Simulation summary

| crystal | space group | system | method | S (300 K, doping 1e+18 cm⁻³) [uV/K] | S (300 K, doping 1e+19 cm⁻³) [uV/K] | S (300 K, doping 1e+20 cm⁻³) [uV/K] | S (300 K, doping 1e+21 cm⁻³) [uV/K] |
|---|---|---|---|---|---|---|---|
| CFNSSn | Pnma | holes | HSE06 + SOC | 561 | 366 | 193 | 69 |